Sc3Hf2Si4 (P41212), (001) surface, ending in half a plane of Sc over Sc and Si
functional: DFT (r2SCAN)
γ_avg: 1.67 J m⁻²
mean surface stress (fxx + fyy)/2 (tension positive): 1.5 N/m

O'3-NaNiO₂ (C2/m)
functional: DFT (PBEsol)
heat of formation: -1.16 eV per atom